[r²SCAN] ScVPt6 in P4/mmm: mean Bader basin volume (Sc) = 9.1 Å³, mean Bader basin volume (V) = 9.2 Å³, mean Bader basin volume (Pt) = 17.3 Å³
[r²SCAN] Al3Cd in contact with a-ZrO2 (remark: a learned potential made the glass): work function of the parted electrode = 4.133 eV, unrelaxed work of separation = 1.882 J/m²
[PBEsol] CuNiO2 in Pmmm (remark: doubtful): formation energy = -0.55 eV per atom
[r²SCAN] BiIn2MoO8 in Cmmm: electrons per atom (filled shells, Bi 6s) = 1.4, band centre from the Fermi level (filled shells, Bi 6s) = -8.94 eV, electrons per atom (filled shells, Bi 6p) = 1.1, band centre from the Fermi level (filled shells, Bi 6p) = -4.90 eV, electrons per atom (filled shells, In 5s) = 0.5, band centre from the Fermi level (filled shells, In 5s) = -5.98 eV
[r2SCAN+U] Mn2As2O7 in C2/m: bulk over shear modulus = 2.60, longitudinal sound speed = 6.19 km/s, transverse sound speed = 3.12 km/s, mean sound speed = 3.50 km/s, Debye temperature = 446 K, minimum lattice thermal conductivity = 1.3 W/(m K)
[r²SCAN] Y4FeGe8 in Pmm2, neutral interstitial Ge, calculated in a cell of 26 atoms: largest shift of a host atom = 0.321 Å
[PBEsol] SiO2 in Ibam: static dielectric constant = 4.5; vs experiment: SiO2 (amorphous, silica glass): static permittivity = 3.8 (298 K)
[r2SCAN+U] Ba4CrTa3O12 in Im-3m: interband ε2 (3 eV) = 0.17, interband ε2 (5 eV) = 2.7
[r²SCAN] Ca3RhC4 in C2/m: reflectance (450 nm) = 34 %, reflectance (550 nm) = 27 %, reflectance (633 nm) = 31 %, reflectance (650 nm) = 33 %
[r2SCAN+rVV10] C6H12ClCuNO5 in Cc: elastic constant (C11) = 43.7 GPa, elastic constant (C12) = 14.9 GPa, elastic constant (C13) = 22.0 GPa, elastic constant (C22) = 36.8 GPa, elastic constant (C23) = 16.6 GPa, elastic constant (C33) = 45.7 GPa
[r²SCAN] MgIn/c-BN(110) interface: interface energy = 3.20 J/m²
[r2SCAN+rVV10] RhAu2Bi4 in C2/m: mean Bader basin volume (Rh) = 19.6 Å³, mean Bader basin volume (Au) = 24.7 Å³, mean Bader basin volume (Bi) = 25.9 Å³
[r2SCAN+rVV10] PbF2(111)/GaAs(111)A stack, fit 3: work of separation = 0.658 J/m², shortest distance across = 2.12 Å, interface dipole = -0.568 eV
[r2SCAN+U] MgFeF4 in Cmmm, 300 K: frequency below which heat is carried (50%) = 105 cm-1, frequency below which heat is carried (90%) = 274 cm-1
[r²SCAN] LaYbO3 in Pnma: energy above hull = 0.0 meV/atom, cohesive energy = 6.47 eV/atom, density = 8.10 g/cm³, formation energy with spin-orbit coupling = -3.602 eV/atom
[r²SCAN] Hf2ON2 in P1: electron mass (at 9° from [011]) = 0.60 m_e, electron mass (at 21° from [101]) = 0.71 m_e, electron mass (at 19° from [110]) = 0.86 m_e
[r²SCAN] HfV2Al4 in I4/mmm: magnetic moment = 0.00 μB per atom
[r²SCAN] CaAl2O4 in Fd-3m: calculated band gap = 4.95 eV
[r²SCAN] monoclinic HfO2 in P21/c, Ca on Hf's site next to a vacancy of O: binding energy (positive if they attract) (Ca_Hf(-2) + v_O(+2) → Ca_Hf–v_O(0)) = 1.65 eV, binding energy (positive if they attract) (Ca_Hf(-2) + v_O(+1) → Ca_Hf–v_O(-1)) = 1.01 eV, binding energy (positive if they attract) (Ca_Hf(-2) + v_O(0) → Ca_Hf–v_O(-2)) = 0.12 eV
[HSE06] SrLaO2(O2) in Cm, (110)-oriented surface, top layer O, then O and Sr, from the bulk band edges: surface ionization energy = 5.55 eV
[r2SCAN+rVV10] Tb6FeBi2 in P-62m: states at the Fermi level = 0.59 per eV per atom
[r²SCAN] fergusonite LuNbO4, uniaxial ε_[100] = +2.4%, ε⊥ = 0: static dielectric constant = 20.5; vs experiment: unstrained LuNbO4 (C2/c): static permittivity = 17.4 (ceramic, microwave frequency (GHz))
[HSE06] MgScZr2 in Pmm2 (remark: doubtful: it includes the strain energy of another functional's geometry): formation energy = 0.04 eV per atom
[r2SCAN+rVV10] NaEuCl4 in P2/c: volume = 27.1 Å³ per atom
[r²SCAN] KBe4P3 in P4/mmm: quadrupole coupling size (Be) = 0.584 MHz, highest NQR line (Be) = 0.307 MHz
[r2SCAN+rVV10] La4AsTe3 in Cmmm: wavelength (dip in reflectance) = 700 nm, reflectance (dip in reflectance) = 12 %
[r2SCAN+U] CsPuVCl6 in P312: energy above hull = 42 meV/atom, density = 3.38 g/cm³
[r²SCAN] BaAlSi5O2N7 in P1, 300 K: frequency below which heat is carried (50%) = 197 cm-1, frequency below which heat is carried (90%) = 439 cm-1
[r²SCAN] Sc3Zr2In3 in P6_3/mcm, (21-30)-oriented surface: surface energy = 1.38 J/m²
[r2SCAN+rVV10] C2H14F4O5SZr in P-1: energy above hull = 53 meV/atom, cohesive energy = 4.13 eV/atom, density = 2.14 g/cm³
[B3LYP] CdSiP2 chalcopyrite: elastic constant C33 = 105 GPa, elastic constant C44 = 58.6 GPa, elastic constant C66 = 54.7 GPa
[r²SCAN] Mn4FeCo3 in Immm: nearest neighbours (Mn–Co) = 2.46 Å, nearest neighbours (Fe–Co) = 2.48 Å, nearest neighbours (Mn–Mn) = 2.51 Å